Simulation summary

| Crystal | Functional | Result |
|---|---|---|
| Na(110) on Mo2B(101) (CuAl2 structure) | r2SCAN+rVV10 | work of separation 1.45 J/m²; work of adhesion (at most twice the metal's surface energy) 0.53 J/m²; contact angle 0 degrees; spacing 2.26 Å |
| MgSe2 (110) (Pa-3) on YOF (0001) (R-3m) | r2SCAN+rVV10 | work of separation 0.59 J/m²; shortest distance across 1.85 Å; interface dipole 1.14 eV |
| CaTe (100) (Fm-3m) on ZrO2 (001) (P42/nmc) | r2SCAN+rVV10 | work of separation 0.626 J/m²; shortest distance across 2.31 Å; interface dipole -0.295 eV |
| P-3m1 Ti2O(0001) on P63/mmc C(0001) | r2SCAN+rVV10 | work of separation 2.19 J/m²; shortest distance across 2.20 Å; contact potential 0.386 eV |
| interface between Cr (110) and V2C (110) | r2SCAN+rVV10 | work of separation 3.90 J/m²; work of adhesion (at most twice the metal's surface energy) 3.90 J/m²; contact angle 75.8 degrees; spacing 1.75 Å |
| Rb2Se3 (010) (Cmc21) on Ge (100) (Fd-3m), coincidence cell 2 | r2SCAN+rVV10 | work of separation 0.679 J/m²; shortest distance across 2.56 Å; interface dipole -2.45 eV |
| Sr3P2O8 (01-12) (R-3m) on SrO (100) (Fm-3m) | r2SCAN+rVV10 | work of separation 0.717 J/m²; shortest distance across 2.43 Å; interface dipole 0.372 eV |
| Fe(110) on Ta-ended TaN(10−11) (tungsten carbide structure) | r2SCAN+rVV10 | work of separation 4.31 J/m²; work of adhesion (at most twice the metal's surface energy) 4.31 J/m²; contact angle 59 degrees; spacing 2.18 Å |